FeIn2 in P4/mmm, #123 by r2SCAN → total magnetic moment per formula unit 0.00 μB
Ni3Co3Sn2 in Pmm2, #25 by PBEsol (remark: another spin order may be lower) → total magnetic moment per formula unit 3.40 μB
TlBiCl4 in C2/c by PBE → total magnetic moment per formula unit 0.00 μB
Cr3Si4O12 in P21 by r2SCAN+U+rVV10 (remark: the magnetic order is undecided) → total magnetic moment per formula unit 2.00 μB
K3Li2HgF9 in P-3m1, #164 by r2SCAN → total magnetic moment per formula unit 0.00 μB
NiCu3 in R-3m, #166 by r2SCAN (remark: the magnetic order is undecided) → total magnetic moment per formula unit 0.00 μB
Cs2Ra2V3F12 in R-3, #148 by r2SCAN+U (remark: the magnetic order is undecided) → total magnetic moment per formula unit 3.00 μB
CaLaMgTaO6 in Pc, #7 by r2SCANh → total magnetic moment per formula unit 0.00 μB
Li3SeCl in R3m, #160 by r2SCAN+rVV10 → total magnetic moment per formula unit 0.00 μB
LiNi2B in R-3m by r2SCAN → total magnetic moment per formula unit 0.00 μB
2H-VSe2 in P63/mmc by SCAN (remark: other calculations of this phase find no net moment) → total magnetic moment per formula unit 1.00 μB
SrAcFe3O7 in P21, #4 by r2SCAN+U → total magnetic moment per formula unit 0.00 μB
FrFeBr4 in P21/c, #14 by r2SCAN+U+rVV10 → total magnetic moment per formula unit 0.00 μB
Mg4TiGe3O12 in P1, #1 by HSE06 → total magnetic moment per formula unit 0.00 μB
NaGaCr2O4 in I-42m by r2SCAN+U → total magnetic moment per formula unit 0.00 μB
Zr3Cd2B4 in R3m, #160 by r2SCAN → total magnetic moment per formula unit 0.00 μB
CrCl3 in R-3c by mTASK → total magnetic moment per formula unit 0.00 μB
NaCl-type yttrium arsenide by PBEsol → total magnetic moment per formula unit 0.00 μB
Li2La2Pr4Ga in I4/mmm, #139 by r2SCAN (remark: 4f moments left out; the magnetic order is undecided) → total magnetic moment per formula unit 2.40 μB
NaSrNi2F7 in Imma, #74 by r2SCAN → total magnetic moment per formula unit 0.00 μB
Ni3Cu4 in I4/mmm, #139 by r2SCAN → total magnetic moment per formula unit 1.3 μB
Cs2AgAl3F12 in R-3m, #166 by r2SCAN+rVV10 → total magnetic moment per formula unit 0.00 μB
Dy2SbSe in R-3m, #166 by r2SCAN+rVV10 (remark: 4f moments left out) → total magnetic moment per formula unit 0.00 μB
MgRuSe4 in Pna21 by r2SCAN → total magnetic moment per formula unit 0.00 μB